With DFT-PBE, we obtain for HfGeTe (space group P4/nmm) a unit cell volume of 144.3 Å³, a number of atoms in the cell of 6 and a volume per atom of 24.05 Å³.
Calculations on CaNi₁₂B₆ (space group R3̄m) with DFT-PBE yield a unit cell volume (hexagonal axes, Z = 3) of 582.5 Å³.
Calculations on GeO (space group Pca2₁) with r2SCAN+rVV10 yield a unit cell volume of 126.2 Å³ and a number of atoms in the cell of 8.
With DFT-PBEsol, we obtain for Cd₄HgZnTe₆ (space group P3m1) a unit cell volume (Z = 1) of 399.0 Å³ and a volume per atom of 33.25 Å³.